Calculated properties

CdNpF6 in Fm-3m by r2SCAN+U -> E above hull 61 meV/atom, mass density 4.55 g cm⁻³
C₂Ca₅Se in Cm by DFT (r2SCAN) -> E above hull 91 meV/atom, cohesive energy of the solid 4.13 eV atom⁻¹, mass density 2.16 g cm⁻³
NaCrGe2Cl8 in P-1 by r2SCAN+U+rVV10 -> E above hull 52 meV/atom, mass density 2.87 g cm⁻³
Mg₂MnNbO₆ in P1 by r2SCAN+U -> E above hull 48 meV/atom, mass density 4.58 g cm⁻³
InNaNpS₄ in Imma by r2SCAN+rVV10 -> E above hull 87 meV/atom, cohesive energy of the solid 4.35 eV atom⁻¹, mass density 4.73 g cm⁻³, DFT+SOC formation energy -1.343 eV atom⁻¹
C14H11N5 in P-1 by r2SCAN+rVV10 -> E above hull 215 meV/atom, cohesive energy of the solid 5.22 eV atom⁻¹, mass density 1.47 g cm⁻³
Cl₇CsIn₂Sn₂ in Imm2 by r2SCAN+rVV10 -> E above hull 104 meV/atom, cohesive energy of the solid 3.15 eV atom⁻¹, mass density 3.57 g cm⁻³, DFT+SOC formation energy -1.293 eV atom⁻¹
adolfpateraite (KUO₂(SO₄)(OH)·H₂O) by DFT (r2SCAN) -> E above hull 0.0 meV/atom, cohesive energy of the solid 4.80 eV atom⁻¹, mass density 4.23 g cm⁻³, DFT+SOC formation energy -2.017 eV atom⁻¹
C₆H₆Cl₂N₄O₂ in P1̄ by r2SCAN+rVV10 -> E above hull 253 meV/atom, cohesive energy of the solid 4.68 eV atom⁻¹, mass density 1.73 g cm⁻³
BaCoO₅Yb₂ in Pnma by r2SCAN+U -> E above hull 0.0 meV/atom, mass density 8.59 g cm⁻³, DFT+SOC formation energy -2.944 eV atom⁻¹
CuF₂I₂Tl₂ in P1̄ by r2SCAN+U+rVV10 -> E above hull 42 meV/atom, mass density 7.06 g cm⁻³, DFT+SOC formation energy -1.144 eV atom⁻¹
Cl₆KSnTb in P3̄1c by r2SCAN+rVV10 (remark: 4f levels left out) -> E above hull 49 meV/atom, mass density 3.11 g cm⁻³, DFT+SOC formation energy -2.102 eV atom⁻¹
C₁₉H₁₂ClF₃O₃ in P1̄ by r2SCAN+rVV10 -> E above hull 324 meV/atom, cohesive energy of the solid 5.19 eV atom⁻¹, mass density 1.61 g cm⁻³
C12H13ClO in Cc by r2SCAN+rVV10 -> E above hull 256 meV/atom, cohesive energy of the solid 4.75 eV atom⁻¹, mass density 1.30 g cm⁻³
CH₆Cl₅Hg₂N₃ in C222₁ by r2SCAN+rVV10 -> E above hull 26 meV/atom, cohesive energy of the solid 3.22 eV atom⁻¹, mass density 3.96 g cm⁻³, DFT+SOC formation energy -0.617 eV atom⁻¹
C₈H₆Cl₂O₂ in P1̄ by r2SCAN+rVV10 -> E above hull 268 meV/atom, cohesive energy of the solid 4.94 eV atom⁻¹, mass density 1.74 g cm⁻³
Sb₂SeTe₂ in Pnma by r2SCAN+rVV10 -> E above hull 93 meV/atom, cohesive energy of the solid 2.76 eV atom⁻¹, mass density 5.61 g cm⁻³, DFT+SOC formation energy -0.096 eV atom⁻¹
GeO₅Sr₃ in I4/mcm by DFT (r2SCAN) -> E above hull 24 meV/atom, cohesive energy of the solid 5.38 eV atom⁻¹, mass density 5.19 g cm⁻³
F₆NaP in Fm3̄m by DFT (r2SCAN) -> E above hull 8 meV/atom, cohesive energy of the solid 4.17 eV atom⁻¹, mass density 2.39 g cm⁻³ [measured: density 2.505 g/cm³ (cubic)]
ordered Mg₀.₅Cd₀.₅O in Pmmn by DFT (r2SCAN) -> E above hull 69 meV/atom, cohesive energy of the solid 4.16 eV atom⁻¹, mass density 6.22 g cm⁻³
AlLi₄O₆Os in C2 by DFT (r2SCAN) -> E above hull 1 meV/atom, cohesive energy of the solid 5.12 eV atom⁻¹, mass density 5.47 g cm⁻³, DFT+SOC formation energy -2.194 eV atom⁻¹
C₁₈H₁₇N₃ in P1̄ by r2SCAN+rVV10 -> E above hull 211 meV/atom, cohesive energy of the solid 5.05 eV atom⁻¹, mass density 1.29 g cm⁻³
I₈K₆Sr in Fm3̄m by r2SCAN+rVV10 -> E above hull 9 meV/atom, cohesive energy of the solid 3.01 eV atom⁻¹, mass density 3.26 g cm⁻³, DFT+SOC formation energy -1.723 eV atom⁻¹
C18H20CuN6O14 in P-1 by r2SCAN+rVV10 -> E above hull 399 meV/atom, cohesive energy of the solid 4.71 eV atom⁻¹, mass density 1.86 g cm⁻³
Cu₂Na₂NpTe₄ in P1̄ by r2SCAN+rVV10 -> E above hull 21 meV/atom, cohesive energy of the solid 3.62 eV atom⁻¹, mass density 6.27 g cm⁻³, DFT+SOC formation energy -0.784 eV atom⁻¹
ordered SnSe₀.₅S₁.₅ in Cm by r2SCAN+rVV10 -> E above hull 7 meV/atom, cohesive energy of the solid 3.64 eV atom⁻¹, mass density 4.77 g cm⁻³, DFT+SOC formation energy -0.490 eV atom⁻¹
Sn2Nb2O7 in C2/m by DFT (r2SCAN) -> E above hull 100 meV/atom, cohesive energy of the solid 5.84 eV atom⁻¹, mass density 5.66 g cm⁻³, DFT+SOC formation energy -2.266 eV atom⁻¹
Rb₅S₅U in C2/m by r2SCAN+rVV10 -> E above hull 59 meV/atom, cohesive energy of the solid 3.76 eV atom⁻¹, mass density 3.71 g cm⁻³, DFT+SOC formation energy -1.449 eV atom⁻¹
Cl₄NaRb₂Tl in P2/m by r2SCAN+rVV10 -> E above hull 47 meV/atom, cohesive energy of the solid 3.23 eV atom⁻¹, mass density 3.61 g cm⁻³, DFT+SOC formation energy -1.913 eV atom⁻¹
Ir₄RaS₈ in C2/m by DFT (r2SCAN) -> E above hull 0.0 meV/atom, cohesive energy of the solid 4.95 eV atom⁻¹, mass density 8.53 g cm⁻³, DFT+SOC formation energy -0.823 eV atom⁻¹
CrO₆TeY in P3̄1c by r2SCAN+U -> E above hull 0.0 meV/atom, mass density 5.48 g cm⁻³, DFT+SOC formation energy -2.404 eV atom⁻¹
BeI₄Tl₂ in P2₁ by r2SCAN+rVV10 -> E above hull 0.0 meV/atom, cohesive energy of the solid 2.76 eV atom⁻¹, mass density 6.01 g cm⁻³, DFT+SOC formation energy -0.645 eV atom⁻¹